Ce1 O9 Pu2 Rb3 [Cm] | r2SCAN | energy above the hull (EAH): 51 meV per atom | crystal binding energy relative to isolated atoms: 5.32 eV atom⁻¹ | ρ: 6.87 g cm⁻³ | formation energy with SOC: -2.827 eV atom⁻¹
Be1 Ti1 [Pm3̄m] | r2SCAN | ρ: 3.76 g cm⁻³ | energy above the lowest-energy combination of other phases: 27 meV per atom | crystal binding energy relative to isolated atoms: 4.40 eV atom⁻¹ | N(EF): 0.239 per eV per atom
F1 Hf1 N1 [P2₁/c] | r2SCAN | average electron effective mass: 0.97 m_0
C₁₇H₁₃N [C2/c] | r2SCAN+rVV10 | principal component of the electric field gradient at the nitrogen site: -9.57 ×10²¹ V/m² | ηQ(N): 0.33 | absolute value of the nuclear quadrupole coupling constant of nitrogen: 4.73 MHz | position of the highest-frequency peak in the nitrogen NQR spectrum: 3.94 MHz
Ag1 Mg1 Y2 [Fm3̄m] | AM05 | atomic volume: 24.7 A^3/atom
Cr2 Fe1 O8 Rb1 [Pnma] | r2SCAN+U | magnetic moment: 0.00 μB per atom
brannerite-type zinc metavanadate, vanadium self-interstitial, in the growth regime where the defect forms most readily | r2SCAN with HSE06 band edges (remark: further charges may be stable) | defect formation energy at the valence band maximum (q = +5): -8.58 eV | defect formation energy at the valence band maximum (q = +4): -6.85 eV | defect formation energy at the valence band maximum (q = +3): -4.70 eV | defect formation energy at the valence band maximum (q = +2): -2.74 eV
Fm-3m LaSe(100) on P-3m1 Ge2Sb2Te5(0001) | r2SCAN+rVV10 | minimum interfacial distance: 3.24 Å | interface dipole barrier: -1.79 eV